Simulation summary

formula	symmetry	system	experiment	theory	surface electron affinity [eV]
ordered inverse spinel TiMg2O4(100) surface	-	half a layer of O termination above Mg3TiO4, 2 O and 2 Ti, from the bulk band edges	-	HSE06 hybrid DFT	2.78
GeS2(010) surface	No. 43	9.4 Å thick	-	DFT (PBEsol)	4.63
beta-AlNa3H6(100) surface	No. 225	NaAlH4 termination above H, from the bulk band edges	-	r2SCAN meta-GGA	0.96
NiCu2O3(001) surface	No. 59	Ni termination above O and 2 Cu, from the bulk band edges	-	HSE06 hybrid DFT	1.62
Ge3O4(110) surface	No. 135	Ge termination above O, from the bulk band edges	-	HSE06 hybrid DFT	2.01
Al2O3(010) surface	No. 15	11.5 Å thick	Al2O3 (amorphous): surface electron affinity = 3 eV	optB86b-vdW	3.63
GeSi5(001) surface	No. 13	H-capped slab of thickness 4.1 Å	-	DFT-LDA	3.22
BaMnPF	P4/nmm	(102) surface, ending in MnF over Ba, from the bulk band edges	-	HSE06 hybrid DFT	1.71